{"formula": "Ti2ReIn", "sg": "Fm-3m", "xc": "DFT (r2SCAN)", "unit cell volume (Z = 4) [Å³]": 266.1}
{"formula": "CdPb3Sn2Se4Te2", "sg": "C2", "xc": "hybrid DFT (HSE06)", "unit cell volume (Z = 2) [Å³]": 709.4}
{"formula": "SrIr2Ge2", "sg": "I4/mmm", "xc": "DFT (PBEsol)", "unit cell volume (10 atoms) [Å³]": 186.6, "volume per atom [Å³]": 18.66}
{"formula": "Zn2AsI", "sg": "I-42d", "xc": "r²SCAN+rVV10", "unit cell volume (Z = 4) [Å³]": 428.2}
{"formula": "Cs2Na(BF4)F2", "sg": "Amm2", "xc": "DFT (r2SCAN)", "unit cell volume [Å³]": 346.0, "number of atoms in the cell": 20}
{"formula": "BaAg2GeTe4", "sg": "I-42m", "xc": "hybrid DFT (HSE06)", "unit cell volume [Å³]": 528.6, "number of formula units Z": 2}
{"formula": "In10AlGaP12", "sg": "Cm", "xc": "DFT (PBEsol)", "unit cell volume [Å³]": 1175, "number of atoms in the cell": 48, "volume per atom [Å³]": 24.47}
{"formula": "La2MnRh4B4", "sg": "C2/m", "xc": "DFT (r2SCAN)", "unit cell volume [Å³]": 312.0, "number of formula units Z": 2}
{"formula": "TaRhNiCu", "sg": "I-4m2", "xc": "hybrid DFT (HSE06)", "unit cell volume (8 atoms) [Å³]": 106.0}
{"formula": "Hf2ZrGeO8", "sg": "P2", "xc": "PET-OMat-S (machine-learned potential)", "unit cell volume [Å³]": 161.2, "number of formula units Z": 1}
{"formula": "AuMn2NiO4", "sg": "Pmmm", "xc": "MACE-MPA-0 (machine-learned potential)", "unit cell volume [Å³]": 93.14, "number of atoms in the cell": 8}
{"formula": "Bi3S3O2", "sg": "I4/mmm", "xc": "HSE06+D3(BJ)", "unit cell volume [Å³]": 633.0, "number of formula units Z": 4}
{"formula": "CrNi3", "sg": "I4/mmm", "xc": "PET-OMat-S (machine-learned potential)", "unit cell volume (8 atoms) [Å³]": 87.62}
{"formula": "Ti4C3Sn", "sg": "R-3m", "xc": "DFT (r2SCAN)", "unit cell volume (hexagonal axes, 24 atoms) [Å³]": 302.1}
{"formula": "CrAs2", "sg": "P-6m2", "xc": "vdW-DF", "unit cell volume [Å³]": 56.67, "number of formula units Z": 1, "volume per atom [Å³]": 18.89}
{"formula": "WRu2", "sg": "Immm", "xc": "DFT (r2SCAN)", "unit cell volume (6 atoms) [Å³]": 86.16, "volume per atom [Å³]": 14.36}
{"formula": "Sr2Si5N8", "sg": "Pmn2_1", "xc": "vdW-DF2", "unit cell volume [Å³]": 382.2, "number of formula units Z": 2}
{"formula": "RbSrAs", "sg": "Pnma", "xc": "r²SCAN+rVV10", "unit cell volume (12 atoms) [Å³]": 421.4}
{"formula": "Mn(OH)4", "sg": "Pc", "xc": "r²SCAN+rVV10", "unit cell volume [Å³]": 126.0, "number of atoms in the cell": 18}
{"formula": "Cd3HgS4", "sg": "P-43m", "xc": "PET-OMat-S (machine-learned potential)", "unit cell volume (8 atoms) [Å³]": 210.8}
{"formula": "pyrite iron(II) disulfide", "sg": "Pa-3", "xc": "r²SCAN+rVV10", "unit cell volume [Å³]": 156.2, "number of atoms in the cell": 12, "volume per atom [Å³]": 13.02}
{"formula": "B2 ZrRu", "xc": "optB86b-vdW", "unit cell volume [Å³]": 34.32, "number of atoms in the cell": 2, "volume per atom [Å³]": 17.16}
{"formula": "Cd6S2SeTe3", "sg": "Cm", "xc": "PET-MAD-S 1.6 (machine-learned potential)", "unit cell volume (Z = 2) [Å³]": 734.4, "volume per atom [Å³]": 30.60}
{"formula": "CdSiPSb", "sg": "I212121", "xc": "DFT (LDA)", "unit cell volume [Å³]": 391.8, "number of formula units Z": 4}